Calculated properties

crystal, space group, method, "calculated min. direct gap (G0W0, incl. SOC) [eV]", calculated energy difference between the lowest direct and fundamental quasiparticle gaps (G₀W₀ including spin–orbit coupling) [eV]
tetragonal Cd2GeSiP4, "I-4, no. 82", G0W0 from r2SCAN (with r2SCAN's spin-orbit coupling added), 2.20, 0.05
BeP2, P21/c, G0W0 from r2SCAN, 1.99, 0.03
tetragonal rubidium strontium antimonide RbSrSb, "P4/nmm, no. 129", G0W0 from r2SCAN (with r2SCAN's spin-orbit coupling added), 2.30, 0.00
InAlO2, Ima2, G0W0 from r2SCAN (with r2SCAN's spin-orbit coupling added), 2.47, 0.42